Ca3Pd2Ga2 in Pbcm, no. 57; DFT-r2SCAN; dNN(Pd–Ga): 2.57 angstrom; dNN(Ca–Pd): 3.01 angstrom; dNN(Ca–Ga): 3.03 angstrom
ScV2Ni9 in P4/mmm, no. 123; DFT-r2SCAN; dNN(V–Ni): 2.44 angstrom; Ni–Ni nearest-neighbor distance: 2.48 angstrom; dNN(Sc–Ni): 2.52 angstrom
Cs5H2F3 in C2/m; r²SCAN+rVV10; dNN(Cs–F): 2.83 angstrom; dNN(Cs–H): 3.27 angstrom
Ca3Co2Te2O12 in P1, no. 1; r²SCAN+U; dNN(Co–O): 1.85 angstrom; dNN(Te–O): 1.88 angstrom; dNN(Ca–O): 2.30 angstrom
Hf3FeRu4 in P4/mmm, no. 123; DFT-r2SCAN; dNN(Fe–Ru): 2.67 angstrom; dNN(Hf–Ru): 2.75 angstrom
Sc3PtN in Pnma, no. 62; DFT-r2SCAN; dNN(Sc–N): 2.22 angstrom; dNN(Sc–Pt): 2.69 angstrom
MgNiAs in Pnma, no. 62; DFT-r2SCAN; dNN(Ni–As): 2.38 angstrom; dNN(Mg–As): 2.75 angstrom
Mg2RhSi2 in C2/m, no. 12; DFT-r2SCAN; dNN(Rh–Si): 2.35 angstrom; Si–Si nearest-neighbor distance: 2.35 angstrom; dNN(Mg–Si): 2.77 angstrom
ordered Sr0.5Ca0.5PtSn2 in Amm2, no. 38; DFT-r2SCAN; dNN(Pt–Sn): 2.76 angstrom; dNN(Ca–Pt): 3.13 angstrom; dNN(Sr–Pt): 3.15 angstrom
millerite (NiS) in R3m, no. 160; DFT-r2SCAN; dNN(Ni–S): 2.26 angstrom
YMg11Rh in C2/m, no. 12; DFT-r2SCAN; dNN(Mg–Rh): 2.78 angstrom; Mg–Mg nearest-neighbor distance: 2.85 angstrom; dNN(Y–Mg): 3.47 angstrom
InGa5Sn in P4/mmm, no. 123; DFT-r2SCAN; Ga–Ga nearest-neighbor distance: 2.86 angstrom; dNN(In–Ga): 2.86 angstrom; dNN(Ga–Sn): 2.96 angstrom
Ba6As3S in P21/c; r²SCAN+rVV10; dNN(Ba–S): 3.09 angstrom; dNN(Ba–As): 3.15 angstrom
AgAuC4S4O12F12 in C2/c; r²SCAN+rVV10; dNN(C–F): 1.32 angstrom; dNN(S–O): 1.43 angstrom; dNN(Au–O): 2.00 angstrom; dNN(Ag–O): 2.40 angstrom
RaGe7P12 in R-3, no. 148; DFT-r2SCAN; P–P nearest-neighbor distance: 2.19 angstrom; dNN(Ge–P): 2.30 angstrom; dNN(Ra–P): 3.58 angstrom
ordered Mg0.5Zn0.5S in R3m, no. 160; DFT-r2SCAN; dNN(Zn–S): 2.33 angstrom; dNN(Mg–S): 2.41 angstrom
Zn2Ni11O13 in Immm, no. 71; r²SCAN+U; dNN(Ni–O): 2.09 angstrom; dNN(Zn–O): 2.10 angstrom
Rb2DyErSe4 in P2/m, no. 10; r²SCAN+rVV10; dNN(Er–Se): 2.85 angstrom; dNN(Dy–Se): 2.87 angstrom; dNN(Rb–Se): 3.39 angstrom
chenite (Pb4Cu(SO4)2(OH)6); DFT-r2SCAN; dNN(H–O): 0.97 angstrom; dNN(S–O): 1.48 angstrom; dNN(Cu–O): 1.94 angstrom; dNN(Pb–O): 2.37 angstrom
PbAcO2Cl in I4mm; r²SCAN+rVV10; dNN(Pb–O): 2.36 angstrom; dNN(Ac–O): 2.42 angstrom; dNN(Ac–Cl): 3.31 angstrom
Y6As2P3S in C2/m, no. 12; DFT-r2SCAN; dNN(Y–P): 2.81 angstrom; dNN(Y–As): 2.86 angstrom; dNN(Y–S): 2.88 angstrom
Ti8IrAl2 in Immm; DFT-r2SCAN; dNN(Ti–Ir): 2.48 angstrom; dNN(Ti–Al): 2.75 angstrom; Ti–Ti nearest-neighbor distance: 2.84 angstrom
TlAlW2O8 in P-3m1, no. 164; DFT-r2SCAN; dNN(W–O): 1.74 angstrom; dNN(Al–O): 1.89 angstrom; dNN(Tl–O): 3.00 angstrom
C8H9NO3 in P2_1, no. 4; r²SCAN+rVV10; dNN(H–O): 0.97 angstrom; dNN(C–H): 1.09 angstrom; dNN(C–N): 1.16 angstrom; C–C nearest-neighbor distance: 1.35 angstrom